Computed values

* P63/mmc Sr(0001) on I4/mmm Ba4As2O(001): r²SCAN+rVV10 with HSE06 band edges (remark: this method failed a lab check: a barrier's change between two metals on one substrate) φBn -0.29 eV, φBp 1.43 eV
* Li₅Ni₃Co₂O₁₀ (space group P1̄): r²SCAN+U number of electrons in occupied 3d states per Ni atom 8.2, mean energy of the filled nickel 3d states measured from the valence band edge -3.10 eV, number of electrons in occupied 3d states per Co atom 6.9, mean energy of the filled cobalt 3d states measured from the valence band edge -3.80 eV, number of electrons in occupied 2p states per O atom 5.1, mean energy of the filled oxygen 2p states measured from the valence band edge -3.21 eV
* Cu₂FeI₄ (space group I4̄2m), temperature: 300: HSE06 (remark: without scattering by spins) lattice thermal conductivity along the most conductive direction at 300 K from the Boltzmann transport equation with HSE06 1.80 W m⁻¹ K⁻¹, Tr(κL)/3 of the isotope-pure crystal at 300 K from the phonon Boltzmann equation with HSE06 1.66 W m⁻¹ K⁻¹, κ_lat (a axis, 300 K, HSE06 BTE) 1.59 W m⁻¹ K⁻¹, HSE06-BTE κl ∥ b at 300 K 1.59 W m⁻¹ K⁻¹, c-axis κl at T = 300 K obtained by solving the BTE at the HSE06 level 1.80 W m⁻¹ K⁻¹
* Sc₅Pd₄Cu (space group P4/mmm): r2SCAN E_form -0.78 eV/atom
* Cu₂Al₂Te₃Se (space group C2), Al_Cu, growth conditions most conducive to defect formation: r²SCAN+rVV10 with HSE06 band edges (remark: further charges may be stable) formation energy (charge +2, Fermi level at VBM) 0.23 eV, formation energy (charge +1, Fermi level at VBM) 1.61 eV, formation energy (charge 0, Fermi level at VBM) 2.75 eV
* BaCu₂Ga₂Al (space group Cmcm): r2SCAN Vzz at the Al nucleus 1.15 ×10²¹ V/m², asymmetry parameter η of the Al EFG tensor 0.75, magnitude of the Al quadrupole coupling constant 4.08 MHz, highest ν_NQR(Al) 1.12 MHz
* MgTeO₄ (space group Pbcn): r²SCAN shifted to the HSE06 gap refractive index extrapolated to infinite wavelength 1.86, high-frequency dielectric constant 3.45, index of refraction at 589 nm 1.89, birefringence in the long-wavelength limit 0.082, Δn at 589 nm 0.085, Abbe number 37
* Cu₈Se₃O (space group F4̄3m): LDA E_form 0.17 eV/atom
* AgMnO₂ (space group C2/m): HSE06 calculated smallest direct band-gap energy Eg,dir 2.67 eV
* C₈H₁₂F₆N₃P (space group P1̄): r²SCAN+rVV10 shifted to the HSE06 gap direct absorption onset at α = 1 μm⁻¹ 6.12 eV, calculated optical absorption onset relative to Eg 0.02 eV, direct absorption onset at α = 10 μm⁻¹ 6.13 eV, direct-transition absorption coefficient α(589 nm) 0.00 per μm, ideal solar cell efficiency η (thickness L = 0.5 μm, direct absorption) 0.0 %
* LaRuP₂ (space group P2₁/m): r2SCAN real dielectric function ε1(633 nm) 5.5, imaginary part of the dielectric constant at a wavelength of 633 nm 17
* Y₂NiIrIn₄ (space group Amm2): r2SCAN interband ε2 at 0.5 eV 52, interband ε2 at 0.75 eV 33, interband ε2 at 1 eV 31, interband ε2 at 1.25 eV 22, interband ε2 at 1.5 eV 21, interband ε2 at 2 eV 18
* Y₂NbFeSi₂ (space group P4̄m2): r2SCAN volume per atom 19.7 Å^3/atom
* Na₂CuMnO₄ (space group P2/m): r2SCAN magnetic transition temperature (MFA) 273 K, bandwidth of the spin-wave dispersion 35 meV, lowest magnon velocity 1.0 km s⁻¹
* V₁₁Pt (space group Immm): r2SCAN free-carrier plasma frequency 5.05 eV, √⟨v_F²⟩ 3.58 ×10⁵ m/s, λ × ρ0 7.40 ×10⁻¹⁶ Ω m², lowest free-carrier plasma energy 4.51 eV, largest principal plasma frequency 5.84 eV, ρλ along the most favorable axis 5.93 ×10⁻¹⁶ Ω m²
* BaBi₂O₄ (space group C2/m), V_O, site multiplicity 4, Wyckoff letter i, coordinates 0.34, 0, 0.58: r²SCAN+rVV10 with HSE06 band edges transition level (+2/0) above Ev 2.39 eV, transition level (+2/0) below Ec 1.33 eV
* Ag₆ZnIn (space group R3̄): r2SCAN E_form 0.06 eV/atom
* La4O4S3 (space group Amm2): r2SCAN static k value 17.9
* BaP3 (space group C2/m): HSE06 calculated VBM–CBM gap 1.17 eV
* CrFeCo6 (space group P-6m2): r2SCAN density ρ 8.68 g cm⁻³
* RuIn₃ (101)/cubic CdS (110) interface: r²SCAN+rVV10 with HSE06 band edges VBM of RuIn₃ relative to CdS 1.82 eV, CBM of RuIn₃ relative to CdS 0.27 eV
* MnTcO₃ (space group R3c): r²SCAN+U volume per atom 11.1 Å^3/atom
* Al2GeTe (space group I-42d), (110) surface, ending in Al over GeTe: r²SCAN+rVV10 E_surf 0.79 J m⁻²
* Eu₃As₂S₈ (space group R3̄c), (0001)-oriented surface, outermost layer As, subsurface 3 S: r²SCAN+rVV10 on-site magnetic moment μ of the outermost Eu atoms 6.60 Bohr magnetons